First-principles data

At the DFT-r2SCAN level, MoZn2O5 (P21/c, monoclinic) shows a net magnetic moment of 0.00 μB/formula unit.
At the DFT-r2SCAN level, RuY4Te (Pnma, orthorhombic) (remark: the magnetic order is undecided) shows a net magnetic moment of 0.46 μB/formula unit.
According to DFT-r2SCAN, MnLaSi2 (Cmcm, orthorhombic) has a net magnetic moment of 0.00 μB/formula unit.
According to DFT-r2SCAN, Al5NiMg (I4/mmm, tetragonal) has a net magnetic moment of 0.00 μB/formula unit.
According to DFT-PBEsol, FeTi2B6 (R-3m, rhombohedral) (remark: another spin order may be lower) has a net magnetic moment of 2.40 μB/formula unit.
According to DFT-PBE, cobalt aluminide (CoAl) (C2/m, monoclinic) has a net magnetic moment of 0.30 μB/formula unit.
According to HSEsol, In2PN (I-42d, tetragonal) has a net magnetic moment of 0.00 μB/formula unit.
At the optB88-vdW level, iron oxychloride (FeOCl) (Pmmn, orthorhombic) (remark: in its own antiferromagnetic order) shows a net magnetic moment of 0.00 μB/formula unit.
At the DFT-r2SCAN level, Sr4Pt4GeP3 (P21) shows a net magnetic moment of 0.00 μB/formula unit.
According to DFT-r2SCAN, TaTiCuO5 (P21/c, monoclinic) has a net magnetic moment of 0.00 μB/formula unit.
According to revPBE, full-Heusler VRu2Si (remark: in its own antiferromagnetic order) has a net magnetic moment of 0.00 μB/formula unit.
At the DFT-HSE06 level, AlFe2Mn (I4/mmm, tetragonal) shows a net magnetic moment of 0.00 μB/formula unit.
At the DFT-HSE06 level, Mn2Hg5Ga (Pbam) (remark: not the ground state) shows a net magnetic moment of 0.00 μB/formula unit.
According to PBEsol+SOC, Ca2MnO3 (P-3m1) (remark: other calculations of this phase find no net moment) has a net magnetic moment of 5.00 μB/formula unit.
At the DFT-r2SCAN level, In5ZrO12H6 (P1, triclinic) shows a net magnetic moment of 0.00 μB/formula unit.
According to r²SCAN+rVV10, RaSrSb (I4/mmm) has a net magnetic moment of 0.00 μB/formula unit.